Simulation summary

| formula | method | remark | result |
|---|---|---|---|
| B$_{6}$O (10-11) with a ZrB$_{2}$ (10-11) overlayer | r²SCAN+rVV10 | this method failed a lab check: work of separation | work of separation 3.40 J/m² |
| CoSi$_{2}$ (111) with a ZrIr$_{3}$ (111) overlayer | r²SCAN+rVV10 | - | work of separation 4.34 J/m²; shortest nearest-neighbour distance across the interface 2.26 Å; contact potential V$_{c}$ -0.516 eV |
| BaSe$_{3}$ (100) with a LaSe (100) overlayer | r²SCAN+rVV10 | this method failed a lab check: work of separation | work of separation 2.05 J/m² |
| Pd (001) on a CaO (001) substrate | r²SCAN+rVV10 | this method failed a lab check: a work of adhesion's change between two substrates | work of separation 1.21 J/m²; adhesion energy W$_{ad}$ (capped at twice the metal's surface energy) 1.21 J/m²; contact angle θ 115 ° |